r²SCAN predicts that In2AgNi2Pd (space group Cmmm) has a volume of the conventional unit cell of 214.3 Å³ and a number of atoms in the cell of 12.

r²SCAN predicts that Ti5Fe7Sb4 (space group P-43m) has a volume of the conventional unit cell of 231.2 Å³ and a number of atoms in the cell of 16.

rigid-ion Morse (force field) gives ZrZn2GeO6 (space group R3) a volume of the conventional unit cell (hexagonal axes, 30 atoms) of 313.6 Å³.

HSE06+D3 predicts that 1T-SnSe2 (space group P-3m1) has a volume of the conventional unit cell of 79.68 Å³ and a number of formula units Z of 1.

EAM (force field) predicts that Cu3Pt2CoFe2 (space group Pmm2) has a volume of the conventional unit cell (8 atoms) of 96.15 Å³.

r2SCAN+rVV10 gives wurtzite BeS a volume of the conventional unit cell of 57.44 Å³, a number of formula units Z of 2 and a volume per atom of 14.36 Å³.

r²SCAN predicts that face-centered cubic Ti has a volume of the conventional unit cell of 69.40 Å³, a number of atoms in the cell of 4 and a volume per atom of 17.35 Å³.

r2SCAN+rVV10 gives AgNi3As3 (space group Imma) a volume of the conventional unit cell (Z = 20) of 2045 Å³ and a volume per atom of 14.61 Å³.

r²SCAN predicts that GaRu6Ti5 (space group Immm) has a volume of the conventional unit cell of 341.8 Å³ and a number of atoms in the cell of 24.

vdW-DF-cx predicts that ReNbSTe3 (space group P3m1) has a volume of the conventional unit cell of 142.2 Å³ and a number of formula units Z of 1.

r2SCAN+D3(BJ) gives HfZrVSe6 (space group R3) a volume of the conventional unit cell (hexagonal axes) of 639.1 Å³ and a number of atoms in the cell of 27.

r²SCAN gives YMn2Ga5 (space group I4/mmm) a volume of the conventional unit cell of 267.0 Å³ and a number of atoms in the cell of 16.

PBEsol predicts that AgCuLa2Ba2O8 (space group Amm2) has a volume of the conventional unit cell of 403.3 Å³ and a number of formula units Z of 2.

r²SCAN predicts that AlV2N (space group P6_3/mmc) has a volume of the conventional unit cell (8 atoms) of 93.36 Å³ and a volume per atom of 11.67 Å³.

LDA gives Al4Sb3As (space group P-43m) a volume of the conventional unit cell (8 atoms) of 214.3 Å³ and a volume per atom of 26.79 Å³.

r²SCAN predicts that Ga4Cu3MgSr2 (space group P-4m2) has a volume of the conventional unit cell (10 atoms) of 198.5 Å³.

r²SCAN predicts that half-Heusler SnPdHf (space group F-43m) has a volume of the conventional unit cell of 253.2 Å³, a number of atoms in the cell of 12 and a volume per atom of 21.10 Å³.

r²SCAN gives CuVAl (space group I4mm) a volume of the conventional unit cell (Z = 2) of 78.41 Å³.

PET-OMAD-S (machine-learned potential) predicts that Zr3N2O3 (space group Cmcm) has a volume of the conventional unit cell of 450.8 Å³ and a number of formula units Z of 4.

r²SCAN predicts that Hf2CoIn (space group C2/m) has a volume of the conventional unit cell (Z = 4) of 307.8 Å³.

r²SCAN predicts that Pb3TeO6 (space group R-3) has a volume of the conventional unit cell (hexagonal axes, Z = 6) of 1019 Å³ and a volume per atom of 16.99 Å³.

r2SCAN+rVV10 predicts that K4BeP2 (space group R-3m) has a volume of the conventional unit cell (hexagonal axes, Z = 3) of 663.4 Å³ and a volume per atom of 31.59 Å³.

PBEsol predicts that Mg2B (space group P-3m1) has a volume of the conventional unit cell (6 atoms) of 94.42 Å³ and a volume per atom of 15.74 Å³.

SevenNet-l3i5 (machine-learned potential) gives Ir2MgCa5O12 (space group P1) a volume of the conventional unit cell of 274.1 Å³ and a number of formula units Z of 1.